Computed values

| compound | symmetry | functional | onset of direct absorption at 1 per μm [eV] | computed onset above band gap [eV] | onset of direct absorption at 10 per μm [eV] | direct absorption at 589 nm [per μm] | efficiency of an ideal solar cell 0.5 μm thick by direct absorption [%] |
|---|---|---|---|---|---|---|---|
| monoclinic MnSr5S6 | No. 12 | r2SCAN+rVV10 shifted to the HSE06 gap | 3.77 | 0.42 | 4.26 | 0.00 | 0.5 |
| rhombohedral Y6Sr7SF30 | No. 148 | r2SCAN shifted to the HSE06 gap | 6.76 | 0.00 | 6.76 | 0.00 | 0.0 |
| orthorhombic Ca2GeS4 | No. 70 | r2SCAN+rVV10 shifted to the HSE06 gap | 3.53 | 0.37 | 4.29 | 0.00 | 1.0 |
| monoclinic AgLi2I3 | No. 9 | r2SCAN+rVV10 shifted to the HSE06 gap | 4.20 | 0.07 | 4.88 | 0.00 | 0.0 |